| formula | symmetry | method | result |
|---|---|---|---|
| Hf$_{3}$ScCa$_{4}$As$_{8}$ | R$\bar{3}$m, no. 166 | DFT (r2SCAN) | magnitude of e²qQ/h at the Hf site 320 MHz; highest-frequency Hf NQR line 62.3 MHz |
| Ti2PdCu3 | C2/c | DFT (r2SCAN) | magnitude of e²qQ/h at the Pd site 87.5 MHz; highest-frequency Pd NQR line 26.2 MHz |
| Ag2InAlSe4 | I-4 | r2SCAN+rVV10 | magnitude of e²qQ/h at the Al site 0.489 MHz; highest-frequency Al NQR line 0.147 MHz; principal component of the electric field gradient at the selenium site -13.4 ×10²¹ V/m²; electric field gradient asymmetry η at the selenium nucleus 0.97 |
| GaMoRu$_{2}$ | P4/mmm, no. 123 | DFT (r2SCAN) | magnitude of e²qQ/h at the Mo site 3.48 MHz; highest-frequency Mo NQR line 1.04 MHz; principal component of the electric field gradient at the gallium site -2.54 ×10²¹ V/m²; electric field gradient asymmetry η at the gallium nucleus 0.00; magnitude of e²qQ/h at the Ga site 10.5 MHz; highest-frequency Ga NQR line 5.26 MHz |